Computed values

Sr3Cu2Ge3 (space group Cmcm) by r2SCAN → conventional cell volume 786.2 Å³, number of formula units Z 4
Ga2Al2Sb3As (space group C2) by PBE → conventional cell volume 908.2 Å³, number of formula units Z 4
SnPbSTe (space group R3m) by PET-OMAD-S (machine-learned potential) → conventional cell volume (hexagonal axes, 12 atoms) 433.8 Å³
tetragonal KN3 by PET-MAD-S 1.6 (machine-learned potential) → conventional cell volume (Z = 4) 262.0 Å³
MgVIr2 (space group Fm-3m) by PBE → conventional cell volume (Z = 4) 230.2 Å³
AgAuS (space group C2/c) by r2SCAN+rVV10 → conventional cell volume 487.9 Å³, number of formula units Z 8
InSe (space group R3m) by SevenNet-l3i5+D3(BJ) (machine-learned potential) → conventional cell volume (hexagonal axes) 357.4 Å³, number of formula units Z 6
Cu3Pa7O19 (space group C2) by r2SCAN+U → conventional cell volume (58 atoms) 881.6 Å³
orthorhombic CrB by r2SCAN → conventional cell volume 66.16 Å³, number of atoms in the cell 8
Sn2GeS6 (space group P-3m1) by LDA → conventional cell volume (Z = 1) 186.7 Å³
RbZr2N3 (space group P-3m1) by r2SCANh → conventional cell volume (6 atoms) 88.62 Å³, volume per atom 14.77 Å³
In2Al5 (space group R-3m) by PBE → conventional cell volume (hexagonal axes, 21 atoms) 416.3 Å³
HfZr3C4 (space group C2/m) by PBE → conventional cell volume 206.9 Å³, number of formula units Z 2, volume per atom 12.93 Å³
Rh3Hg2Sb (space group P-3m1) by HSE06 → conventional cell volume 99.80 Å³, number of atoms in the cell 6
Ac2MnScO6 (space group P4/mmm) by r2SCAN+U → conventional cell volume 131.5 Å³, number of atoms in the cell 10
Co2Ni3Si10 (space group Immm) by GFN1-xTB (tight binding) → conventional cell volume 429.8 Å³, number of formula units Z 2, volume per atom 14.33 Å³
AgTaCl6 (space group R-3) by PBEsol → conventional cell volume (hexagonal axes, 24 atoms) 579.4 Å³
LiLa2AgO2S2 (space group P-4m2) by PBEsol → conventional cell volume (8 atoms) 140.0 Å³
Sc3Co6ZnIn2 (space group C2/m) by HISS+SOC → conventional cell volume 337.9 Å³, number of formula units Z 2
Ag3Ga2P3 (space group P1) by r2SCAN+rVV10 → conventional cell volume (Z = 10) 1522 Å³, volume per atom 19.03 Å³
Ga3Al3P2Sb4 (space group P3m1) by optPBE-vdW → conventional cell volume (Z = 1) 325.8 Å³
V2Te3Se (space group C2/m) by r2SCAN+rVV10 → conventional cell volume 586.1 Å³, number of formula units Z 4
B2 TiRu (space group Pm-3m) by PBE → conventional cell volume (2 atoms) 29.24 Å³
BaAuCdGe2 (space group I-4m2) by SevenNet-0 (machine-learned potential) → conventional cell volume (10 atoms) 245.4 Å³, volume per atom 24.54 Å³